compound, space group, method, result
trigonal AgCuAl4, P3m1, EAM (force field), conventional cell volume (6 atoms) 95.82 Å³
trigonal PbHg5S2Te4, P3m1, r2SCAN, conventional cell volume (12 atoms) 405.2 Å³; volume per atom 33.76 Å³
Cu3SbSe4, Pmm2, PBEsol, conventional cell volume 178.6 Å³; number of formula units Z 1; volume per atom 22.33 Å³
H-phase Ti2AlC, -, PET-MAD-S 1.6 (machine-learned potential), conventional cell volume 111.1 Å³; number of atoms in the cell 8; volume per atom 13.89 Å³
tetragonal tin dioxide (SnO2), I-4, r2SCAN, conventional cell volume (Z = 8) 559.9 Å³
tetragonal Cu2CdSi2P4, I-4, r2SCAN+rVV10, conventional cell volume 342.7 Å³; number of atoms in the cell 18
monoclinic PtGe3Se2Te2, C2/m, PBEsol, conventional cell volume 351.2 Å³; number of atoms in the cell 16
cubic iridium (Ir), Fd-3m, PET-OMAD-S (machine-learned potential), conventional cell volume 362.1 Å³; number of atoms in the cell 24
trigonal AgCaScF6, P3, HSE06, conventional cell volume 107.3 Å³; number of atoms in the cell 9
orthorhombic Sc2ZrO5, Cmcm, r2SCAN, conventional cell volume 432.6 Å³; number of atoms in the cell 32
SiO2, C2/m, r2SCAN+rVV10, conventional cell volume (72 atoms) 1345 Å³; volume per atom 18.68 Å³
rhombohedral calcium titanate (CaTiO3), R3m, PET-OMat-S (machine-learned potential), conventional cell volume (hexagonal axes) 179.6 Å³; number of formula units Z 3
trigonal B4Al2PSb5, P3m1, r2SCAN+SOC, conventional cell volume (Z = 1) 242.6 Å³
cubic lithium (Li), Fm-3m, MEAM (force field), conventional cell volume (4 atoms) 85.03 Å³
triclinic C18H16N2O4, P-1, r2SCAN+D3(BJ)-ATM, conventional cell volume 374.0 Å³; number of formula units Z 1
tetragonal Hf2Cd, I4/mmm, RPBE, conventional cell volume (Z = 2) 135.8 Å³
monoclinic CaPt3Si2, C2/m, r2SCAN, conventional cell volume (24 atoms) 417.1 Å³
monoclinic molybdenum diphosphide (MoP2), C2/m, r2SCAN, conventional cell volume (12 atoms) 175.7 Å³; volume per atom 14.64 Å³
rhombohedral Nb3Se2, R-3m, PBEsol, "conventional cell volume (hexagonal axes, Z = 3) 271.7 Å³; volume per atom 18.11 Å³"
cubic copper aluminate (CuAl2O4), Fd-3m, PBE+U, conventional cell volume (Z = 8) 541.2 Å³
monoclinic Mg2Zn8Se8TeS, C2, HSE06, conventional cell volume 956.7 Å³; number of formula units Z 2
cubic Ca3AsCl3, Pm-3m, rev-vdW-DF2, conventional cell volume 186.1 Å³; number of formula units Z 1
Ba2LaTaO6, R-3, PBE, conventional cell volume (hexagonal axes) 495.9 Å³; number of atoms in the cell 30; volume per atom 16.53 Å³
tetragonal NbRu3, I4/mmm, SevenNet-0 (machine-learned potential), conventional cell volume (8 atoms) 119.8 Å³